Computed values

Task: estimate the PBEsol+DMFT result for MgPtPd2 (P4/mmm).
Answer: electronic heat capacity coefficient γ 7.284 mJ/(mol K²)